{"compound": "AgAuScY", "space_group": "P4mm, No. 99", "system": "(110)-oriented surface, film thickness 9.7 Å", "method": "HSE", "electron work function [eV]": 3.4}
{"compound": "Hf8Mg", "space_group": "I4/mmm, No. 139", "method": "r²SCAN", "imaginary part of the dielectric constant due to interband transitions at 3 eV": 12, "imaginary part of the dielectric constant due to interband transitions at 5 eV": 8.4}
{"compound": "anatase TiO2", "space_group": "I41/amd", "system": "N on O's site next to interstitial H", "method": "HSE", "Eb (N_O^-1 + H_i^+1 -> (N_O-H_i)^0, energy released on pairing) [eV]": 0.54}
{"compound": "SnCu2KF8", "space_group": "P-1, No. 2", "system": "119Sn Mössbauer spectrum", "method": "r²SCAN", "chemical isomer shift of tin relative to SnO2 or CaSnO3 [mm/s]": -0.18, "quadrupole splitting ΔEQ of Sn [mm/s]": 0.34, "tin electric field gradient (Vzz) [×10²¹ V/m²]": -3.62, "EFG asymmetry parameter η at the Sn site": 0.92}
{"compound": "Ni3S2", "space_group": "R32, No. 155", "method": "r²SCAN", "maximum ρλ over the transport axes [×10⁻¹⁶ Ω m²]": 18.5}
{"compound": "Al2TaSc", "space_group": "Pmmm, No. 47", "method": "r²SCAN", "real part ε1 of the complex permittivity for 633 nm light": 0.37, "ε″(633 nm)": 18}
{"compound": "wurtzite BeO", "space_group": "P63mc, No. 186", "system": "Mg–vacancy pair moving on the Be sublattice, q = -2", "method": "HSE", "migration energy for two-dimensional diffusion in the (0 0 1) plane [eV]": 1.75, "energy of the highest-lying transition state in which the impurity atom moves [eV]": 0.46}
{"compound": "Zn7V3O19SH3", "space_group": "P63mc, No. 186", "method": "r²SCAN", "zinc 3d occupation number per atom": 9.9, "band center ε_3d − E_VBM of occupied Zn states [eV]": -4.24, "vanadium 3d occupation number per atom": 2.9, "band center ε_3d − E_VBM of occupied V states [eV]": -3.34, "hydrogen 1s occupation number per atom": 0.3, "band center ε_1s − E_VBM of occupied H states [eV]": -5.65}